Formula	Symmetry	System	observed	Functional	Remark	Result
monoclinic CdMgO2	Cm	-	-	DFT (r2SCAN)	without LO-TO splitting	highest-frequency Γ mode without LO–TO splitting 553 cm^-1
MnF2	P42/nmc	-	MnF2 (rutile, P42/mnm): highest zone-centre phonon 476 cm⁻¹ (single crystal, 298 K, B2g, highest Raman-active mode; infrared modes not listed, Raman scattering)	r²SCAN+U	has imaginary modes; without LO-TO splitting	highest-frequency Γ mode without LO–TO splitting 414 cm^-1
triclinic CuAg2AsO4	P1	-	-	self-consistent phonons (a learned potential corrected by r²SCAN, on DFT's structure as the potential relaxed it when warm)	-	dynamical stabilization temperature (SCPH, r2SCAN-corrected potential) 0.0 K; anharmonicity measure σ^A at 300 K without zero-point motion (SCPH, r2SCAN-corrected potential) 0.27; lowest cell-doubling ω_static (SCPH, 300 K, r2SCAN-corrected MLP) 24 cm^-1; lowest static optical phonon frequency at Γ (SCPH, r²SCAN-corrected potential, 300 K) 58 cm^-1; static frequency of the lowest zone-center optical phonon, if polar, at 300 K (SCPH, r2SCAN-corrected potential) 58 cm^-1; minimum static SCPH frequency in the supercell at 300 K with a machine-learned potential corrected to r2SCAN 24 cm^-1
rhombohedral HoTlSe2	R-3m	-	-	r²SCAN+rVV10	-	volume 28.3 Å³ per atom
gamma-Sr2GeSe4	-	vacancy on the strontium sublattice (VSr), Wyckoff position 4b at (0.25, 0.19, 0.45), most favourable chemical potential limit for the defect	-	r²SCAN+rVV10 with HSE06 band edges	further charges may be stable	formation energy at the VBM for charge state +2 0.85 eV; formation energy at the VBM for charge state 0 1.94 eV; formation energy at the VBM for charge state -1 2.50 eV; formation energy at the VBM for charge state -2 3.49 eV
monoclinic In2Ag3Ca2	C2/m	-	-	DFT (r2SCAN)	-	shear modulus 13.5 GPa; modulus of elasticity in tension 37.2 GPa; Poisson's ratio ν 0.38; ρ 6.24 g/cm3; bulk modulus −V(∂P/∂V) 50.4 GPa; universal anisotropy index A^U 6.7
triclinic NaLi2C2O6	P-1	-	-	hybrid DFT (HSE06)	-	calculated single-spin-channel band gap 8.05 eV
tetragonal MoLa2O6	I41/acd	interstitial oxygen (O_{i})	-	r²SCAN with HSE06 band edges	-	zero-phonon energy for electron capture at a centre of charge +1 3.04 eV; structural relaxation energy after a defect of charge +1 captures an electron 1.33 eV; photoluminescence peak energy for radiative recombination of a conduction-band electron with the defect in charge state +1 1.71 eV; emission bandwidth at 300 K for electron capture by a center of charge +1 0.71 eV
cubic Au3Co	Pm-3m	fixed CoPt3 cell	-	MN15-L	doubtful	DOS spin polarization near EF -53.58 %
cubic RhCa3Ba	Pm-3m	-	-	DFT (r2SCAN)	-	volume 36.9 Å³ per atom
tetragonal WCd2BaN4	I-42m	-	-	hybrid DFT (HSE06)	-	calculated band gap 2.07 eV
monoclinic Fe2O5P	C2/c	-	-	r²SCAN+U	-	Weiss temperature 125 K
monoclinic VAcRbS4	P21/m	-	-	r²SCAN+rVV10 shifted to the HSE06 gap	-	index of refraction at 37° to the b-axis for a wavelength of 589 nm 2.18; index of refraction at 589 nm for light polarized 40° from the c-axis 2.24; 589 nm refractive index along an indicatrix axis inclined at 3° to a 3.05
tetragonal Co4Mn2SiGe	P4/mmm	-	-	SevenNet-0 (machine-learned potential)	-	heat of formation -0.36 eV/atom
tetragonal ZnCuHf4	P4/mmm	-	-	DFT (r2SCAN)	-	volume-normalised absorption cross-section of a small spherical particle in water over 400–700 nm 12 μm²/μm³; volume-normalised absorption cross-section of a small spherical particle in water over 700–1350 nm 5.4 μm²/μm³
triclinic ZrHf3O8	P1	hole transport	-	r²SCAN + spin-orbit coupling	-	maximum power factor divided by relaxation time at 300 K 14 ×10¹⁰ W/(m K² s); maximum power factor divided by relaxation time at 600 K 34 ×10¹⁰ W/(m K² s); maximum power factor divided by relaxation time at 900 K 46 ×10¹⁰ W/(m K² s)
orthorhombic NpBaO4	Pbcm	-	-	r²SCAN+rVV10	-	maximum local magnetic moment 0.91 μB; saturation magnetic polarisation Js 0.00 T; energy advantage of parallel spin alignment over the best alternative arrangement -5 meV per magnetic atom
rhombohedral Mn3VHf2	R-3m	-	-	DFT (r2SCAN)	-	Hf 5d PDOS at EF (states/eV/Hf atom) 0.42; V 3d PDOS at EF (states/eV/V atom) 0.30; Mn 3d PDOS at EF (states/eV/Mn atom) 0.67
monoclinic Sn2CrTl3Se6	C2/m	-	-	r²SCAN+rVV10	-	volume 25.9 Å³ per atom
trigonal TlGeVI6	P312	-	-	r²SCAN + spin-orbit coupling	-	orbital moment per V atom (M ∥ c) -0.062 μB; orbital moment μL of V for b-axis magnetisation -0.057 μB
monoclinic CaGe4O9	C2	vacancy on the germanium sublattice (VGe), growth environment most conducive to this defect, lattice site 4c (0.22, 0.29, 0.32)	-	r²SCAN with HSE06 band edges	further charges may be stable	formation energy at the VBM for charge state +2 1.60 eV; formation energy at the VBM for charge state +1 3.95 eV; formation energy at the VBM for charge state 0 6.03 eV; formation energy at the VBM for charge state -1 8.86 eV; formation energy at the VBM for charge state -2 11.81 eV
BaVF5	P212121	-	-	r²SCAN+U	-	shear modulus 23.0 GPa; modulus of elasticity in tension 58.0 GPa; Poisson's ratio ν 0.26; ρ 4.68 g/cm3; bulk modulus −V(∂P/∂V) 37.2 GPa; universal anisotropy index A^U 1.6
MgCo3P2	C2/m	-	-	DFT (r2SCAN)	-	CIE L* 76; color coordinate a* 2; CIELAB b* 3; CIE 1976 a,b chroma 3
monoclinic Ca2O2F2	C2/m	-	-	hybrid DFT (HSE06)	-	calculated band gap 5.81 eV